1. orthorhombic Zn2SnO4 (Cmmm, #65), oxygen vacancy, 4j, frac. coords. 0 0.28 0.5: r2SCAN with HSE06 band edges (remark: further charges may be stable) full width at half maximum of the emission band at 300 K for hole capture at charge 0 0.52 eV
2. rhombohedral Li2TaNbO6 (R3, #146), tungsten at the tantalum position: DD-RSH-CAM full width at half maximum of the emission band at 300 K for hole capture at charge 0 0.77 eV
3. tetragonal Li5La5Si4N12 (P-4b2, #117), chromium at the lithium position, on the 2c site with fractional coordinates (0, 0.5, 0): r2SCAN with HSE06 band edges emission FWHM at 300 K for electron capture in charge state +2 0.56 eV
4. triclinic SrWON2 (P1, #1), tungsten vacancy, Wyck. 1a, frac. coords. 0.64 0.62 0.11: r2SCAN with HSE06 band edges (remark: further charges may be stable) full width at half maximum of the emission band at 300 K for hole capture at charge -2 0.34 eV
5. monoclinic CaAlTaO5 (C2/c, #15), aluminum on the tantalum site: r2SCAN with HSE06 band edges emission FWHM at 300 K for electron capture in charge state -1 0.73 eV
6. tetragonal YAgTe2 (P-42_1m, #113), fluorine at the tellurium position: r2SCAN+rVV10 with HSE06 band edges (remark: further charges may be stable) full width at half maximum of the emission band at 300 K for hole capture at charge -1 0.34 eV
7. rhombohedral Pb2ZrTiO6 (R3m, #160), ruthenium in an interstitial position: DD-RSH-CAM (remark: further charges may be stable) full width at half maximum of the emission band at 300 K for hole capture at charge +1 0.49 eV
8. tetragonal AgAl3As2Te2 (P-4m2, #115), arsenic vacancy: r2SCAN+rVV10 with HSE06 band edges (remark: further charges may be stable) emission FWHM at 300 K for electron capture in charge state +1 0.35 eV